Simulation summary

BiMg2Li3O6 (space group C2/m)
functional: GGA-PBEsol
unit-cell volume (Z = 2): 239.4 Å³

SnBe4CaO7 (space group P63mc)
functional: r2SCAN+rVV10
unit-cell volume: 232.4 Å³
number of formula units Z: 2
volume per atom: 8.940 Å³

Ge4Si3C (space group R3m)
functional: PET-OMat-S (machine-learned potential)
unit-cell volume (hexagonal axes, 24 atoms): 463.7 Å³

CrCaC (space group P63/mmc)
functional: r²SCAN
unit-cell volume: 92.64 Å³
number of atoms in the cell: 6

Cu5Pt5La2 (space group Pmmm)
functional: r²SCAN
unit-cell volume: 203.2 Å³
number of formula units Z: 1
volume per atom: 16.93 Å³

Mn3B4 (space group Immm)
functional: GGA-PBEsol
unit-cell volume: 107.9 Å³
number of atoms in the cell: 14

CePb2KBr8 (space group P2/m)
functional: r2SCAN+U
unit-cell volume (12 atoms): 459.1 Å³

HgCd3Se2STe (space group Cm)
functional: GGA-PBEsol
unit-cell volume (16 atoms): 460.6 Å³
volume per atom: 28.79 Å³

Sr5As3 (space group P63/mcm)
functional: r2SCAN+rVV10
unit-cell volume: 501.1 Å³
number of formula units Z: 2

1T-CoTe2
functional: rev-vdW-DF2
unit-cell volume: 67.16 Å³
number of atoms in the cell: 3
volume per atom: 22.39 Å³

Ti4Al3 (space group I4/mmm)
functional: PET-OMat-S (machine-learned potential)
unit-cell volume (14 atoms): 233.5 Å³

orthorhombic Fe2CuS3
functional: LAK
unit-cell volume: 471.8 Å³
number of atoms in the cell: 24

Al5Ru (space group Amm2)
functional: MACE-MPA-0 (machine-learned potential)
unit-cell volume: 180.7 Å³
number of formula units Z: 2

HgRbCs2Cl5 (space group Cmc21)
functional: r2SCAN+rVV10
unit-cell volume (Z = 4): 1206 Å³

diamond cubic Si (space group Fd-3m)
functional: SevenNet-0 (machine-learned potential)
unit-cell volume: 163.1 Å³
number of atoms in the cell: 8

Co3Rh2Ir (space group P1)
functional: r²SCAN
unit-cell volume (6 atoms): 75.91 Å³